- Cu3HfLiSe4 (space group P-43m): r2SCAN with spin–orbit coupling split-off energy Δ_so 0.032 eV, spin-splitting energy ΔE (VB) 0.00 meV, conduction-band spin splitting Δ_c 0.00 meV
- HNaO4SiZn (space group P212121): r2SCAN Bader partial charge averaged over Na sites 0.90 e, Bader partial charge averaged over Zn sites 1.36 e, Bader partial charge averaged over H sites 0.64 e, Bader partial charge averaged over Si sites 3.31 e, Bader partial charge averaged over O sites -1.55 e
- AuO2Rb (space group Cmcm), 600 K: r2SCAN lattice thermal conductivity along the a axis within a single 100 nm grain 0.35 W/mK, b-axis κ_ph within one 100 nm crystallite 0.71 W/mK, c-axis lattice thermal conductivity of a single 100 nm grain 4.8 W/mK
- GeNi4Si3 (space group P21/m), (012) facet, GeSi3 termination above 4 Ni: r2SCAN surface energy per unit area 1.58 J/m2